First-principles data

Crystal	Space group	Case	Functional	Remark	Result
ZnY$_2$S$_4$	Pnma	Al-on-Zn substitution, defect formation energy minimized over growth conditions	r2SCAN with HSE06 band edges	-	formation energy (charge +1, Fermi level at VBM) -2.46 eV; formation energy (charge 0, Fermi level at VBM) 0.76 eV; formation energy (charge -1, Fermi level at VBM) 4.38 eV
Ga$_2$MgSe$_2$S$_2$	R$\bar{3}$m	N-on-S substitution, defect formation energy minimized over growth conditions	r2SCAN+rVV10 with HSE06 band edges	further charges may be stable	formation energy (charge 0, Fermi level at VBM) 2.74 eV; formation energy (charge -1, Fermi level at VBM) 3.45 eV
As2SO6	P21212	interstitial As, in the growth that favours it most	r2SCAN+rVV10 with HSE06 band edges	further charges may be stable	formation energy (charge -3, Fermi level at VBM) 14.63 eV
SnB$_2$O$_3$F$_2$	P31m	In-on-Sn substitution, defect formation energy minimized over growth conditions	r2SCAN+rVV10 with HSE06 band edges	-	formation energy (charge +1, Fermi level at VBM) -0.55 eV; formation energy (charge 0, Fermi level at VBM) 0.68 eV; formation energy (charge -1, Fermi level at VBM) 3.28 eV